First-principles data

compound & space group & system & theory & result \\
\hline
Pt₈Ca₂Si & #38 & - & r²SCAN & principal EFG component V_zz at the Ca site 1.12 ×10²¹ V/m²; asymmetry parameter η of the Ca EFG tensor 0.55; Ca quadrupolar coupling constant C_Q (absolute value) 1.10 MHz; highest nuclear quadrupole resonance frequency of calcium 0.229 MHz; principal EFG component V_zz at the Si site -3.91 ×10²¹ V/m²; asymmetry parameter η of the Si EFG tensor 0.72 \\
MgC₂ (magnesium dicarbide) & #136 & Au-on-Mg substitution (Au_{Mg}), 6.25% Au doping & RS-DDH & calculated energy gap between occupied and unoccupied states 2.241 eV; cell spin magnetic moment 1 μB; maximum atom-resolved spin moment 0.466 μB \\
AgZnPO4 & P21/c & interstitial O, in the growth that favours it most & r2SCAN with HSE06 band edges & E_form (E_F at midgap) 2.79 eV \\
Cu2ZnGe0.625Sn0.375S4 & I-42m & random alloy & r²SCAN & mixing energy per atom (ΔE_mix) 2.8 meV per atom; symmetric Margules parameter W 0.097 eV per shared site; density ρ 4.49 g/cm^3; volume in excess of the Vegard's law prediction 0.0 % \\
Rb₄Ge₃Si & #218 & - & r²SCAN & cell volume per atom 36 Å³ per atom \\
C₅H₇FO₄ & #14 & - & r2SCAN+rVV10 & principal EFG component V_zz at the F site 29.4 ×10²¹ V/m²; asymmetry parameter η of the F EFG tensor 0.00 \\
Mg₄CsSb₃ & #123 & - & r2SCAN+rVV10 & cell volume per atom 32 Å³ per atom \\
Mn₂WV & #123 & - & r²SCAN & total magnetic moment per atom 0.4 μB per atom \\
Bi₂WO₆ (bismuth tungsten oxide) & #41 & - & LDA & calculated band gap E_g 1.9 eV \\
Y3Au2Al7 & Cmmm & - & r²SCAN & elastic modulus c44 57.5 GPa; elastic modulus c55 56.1 GPa; elastic modulus c66 56.7 GPa \\
Ba3CoRu2O9 & Cmcm & - & r2SCAN+U & elastic modulus c11 201 GPa; elastic modulus c12 80.8 GPa; elastic modulus c13 70.0 GPa; elastic modulus c22 208 GPa; elastic modulus c23 69.3 GPa; elastic modulus c33 220 GPa \\
NpSi₃ & #123 & - & PBEsol+D3(BJ) & total magnetic moment per atom 0.0 μB per atom \\